tungsten molybdenum selenide WMo3Se8 in P-6m2, No. 187, (0001) surface plane, Se termination above W, from the bulk band edges; r²SCAN+rVV10; surface ionization energy: 5.11 eV
scandium gallium oxide ScGaO3 in R-3, No. 148, (0001) surface plane; r²SCAN; surface ionization energy: 7.02 eV
DyP5 in P21/m, (10-2) surface, ending in half a plane of P over DyP2, from the bulk band edges; r²SCAN (remark: 4f levels left out); surface ionization energy: 5.69 eV
Y4C7 in P21/c, (010) surface, ending in Y over Y and C, from the bulk band edges; HSE; surface ionization energy: 3.73 eV